Simulation summary

Compound & Space group & System & Theory & Remark & Result \\
\hline
tetragonal BiOCl(001) on a tetragonal MoO₂(100) substrate & - & - & r2SCAN+rVV10 & this method missed its lab check & film material's bulk static relative permittivity normal to the interface 11.8; bulk high-frequency dielectric constant of the film material along the film normal 4.77 \\
orthorhombic FeB(110) on an orthorhombic Sr₃As₄(110) substrate & - & - & r2SCAN+rVV10 & this method failed a lab check: work of separation & work of interfacial separation 1.96 J m-2 \\
FeAsP & Pmn2₁, orthorhombic & at 300 kelvin & r2SCAN & - & a-axis lattice thermal conductivity of a single 100 nm grain 30 W m⁻¹ K⁻¹; lattice thermal conductivity along the b axis within a single 100 nm grain 18 W m⁻¹ K⁻¹; c-axis lattice thermal conductivity of a single 100 nm grain 23 W m⁻¹ K⁻¹ \\
LiCaMgSiN₃ & C2/m, monoclinic & - & r2SCAN & - & maximum polar-mode LO frequency ω_LO 983 1/cm \\
TiCo₃Zn₂ & P4/mmm, tetragonal & - & PET-OMat-S (machine-learned potential) & - & lowest zone-center optical phonon frequency (negative if imaginary) 130.2 1/cm \\
TlBa₂Cu₂CmO₇ & Pmm2, orthorhombic & - & r2SCAN+U & - & absolute local spin moment on Cu including SOC 0.57 Bohr magnetons; size of the spin moment μ_S per curium atom with spin-orbit interaction included 6.30 Bohr magnetons \\
Li2In2S3Se & C2 & - & PET-MAD-S 1.6 (machine-learned potential) & without LO-TO splitting & top zone-centre optical mode 370 1/cm \\
a-O-Hf-Si (16.7 at.% Hf and 16.7 at.% Si, balance O) & - & Re incorporated on the Hf site (Re_Hf) & HSE06 & this method missed its lab check; a learned potential made the glass & spread (1σ) across sites of the vertical defect level above E_v for charge -1 to 0 0.59 eV \\
Au3IrOF4 & P-1 & - & r2SCAN & - & density 10.66 g/cm3; energy relative to the most stable decomposition products 58 meV atom⁻¹; cohesive energy of the solid 3.55 eV atom⁻¹; density of states at the Fermi level 0.20 per eV per atom \\
ScZnGa & P-62m & - & SCAN & - & density of states N(E) averaged over approximately E_F ± 0.2 eV 0.565 states/eV per atom \\
Rb₂AuF & Pnma, orthorhombic & - & r2SCAN+rVV10 & - & mean Rb Bader volume 27.3 Å3; mean Au Bader volume 49.2 Å3; mean F Bader volume 18.3 Å3 \\
CdZnS₂ & Pmn2₁, orthorhombic & using the HgZnS₂ cell parameters & PBEsol & without LO-TO splitting & top zone-centre optical mode 315 1/cm \\